In2GaAlO6 (space group Cm) by SevenNet-0 (machine-learned potential) -> unit-cell volume 234.6 Å³, number of formula units Z 2, volume per atom 11.73 Å³
YFe4Ge2 (space group Pnnm) by r2SCAN -> conventional cell volume (14 atoms) 211.1 Å³
Al2ZnGeO6 (space group R3) by optB86b-vdW -> cell volume V (hexagonal axes, Z = 3) 278.6 Å³
V4ZrC4 (space group I4/m) by PET-MAD-S 1.6 (machine-learned potential) -> volume of the conventional unit cell 192.3 Å³, number of atoms in the cell 18
TiTaGe2Si2 (space group F222) by PW91 -> volume of the conventional unit cell (Z = 4) 370.2 Å³
Ag2Zn3Ga3 (space group R32) by LDA -> unit cell volume (hexagonal axes) 364.0 Å³, number of atoms in the cell 24
Sc3Ag2Hg (space group P4/mmm) by r2SCAN -> unit-cell volume 122.4 Å³, number of formula units Z 1
InGaNAs (space group Pmc21) by r2SCAN -> unit cell volume 149.4 Å³, number of atoms in the cell 8
Ti4RuCu3 (space group P4mm) by r²SCAN-L -> unit cell volume 116.1 Å³, number of formula units Z 1
Hf2ZrO (space group Pnna) by SevenNet-l3i5 (machine-learned potential) -> cell volume V (Z = 4) 290.3 Å³, volume per atom 18.14 Å³
Au2TlP2 (space group Cmcm) by r²SCAN+rVV10 -> volume of the conventional unit cell 417.6 Å³, number of formula units Z 4
Zn2TiON2 (space group P21) by r2SCAN -> unit cell volume (12 atoms) 143.5 Å³
W3Fe (space group Cmmm) by SevenNet-l3i5 (machine-learned potential) (remark: doubtful: it relaxed to a cell whose proportions differ from the given one's by over 8%) -> volume of the conventional unit cell (Z = 2) 115.6 Å³, volume per atom 14.45 Å³
TaNbMoNi (space group F-43m) by r2SCAN -> unit cell volume (16 atoms) 249.6 Å³
W2MoTe4Se2 (space group P3m1) by r²SCAN+rVV10 -> cell volume V (Z = 1) 221.8 Å³
CaMg (space group Pm-3m) by LDA -> unit-cell volume 57.44 Å³, number of atoms in the cell 2
Mg5Y (space group Cmmm) by PBEsol -> unit-cell volume (12 atoms) 288.3 Å³
PdPt6Cu (space group Fm-3m) by r2SCAN -> volume of the unit cell 473.3 Å³, number of atoms in the cell 32
LaCoSn (space group P4/nmm) by r2SCAN (remark: doubtful) -> cell volume 149.7 Å³, number of formula units Z 2, volume per atom 24.95 Å³
MoO3 (space group P4/ncc) by r²SCAN+U+rVV10 -> conventional cell volume (Z = 4) 213.6 Å³, volume per atom 13.35 Å³
ZrNiSi4 (space group R-3m) by PBEsol -> cell volume (hexagonal axes) 277.7 Å³, number of formula units Z 3, volume per atom 15.43 Å³
Cs3Sc2NpTe6 (space group C2/m) by r²SCAN+rVV10 -> unit-cell volume 895.7 Å³, number of formula units Z 2, volume per atom 37.32 Å³
TiTaCS2 (space group Pnma) by r2SCAN -> conventional cell volume 324.6 Å³, number of formula units Z 4
MgAl (space group P4/mmm) by MACE-MPA-0 (machine-learned potential) -> volume of the unit cell (2 atoms) 38.75 Å³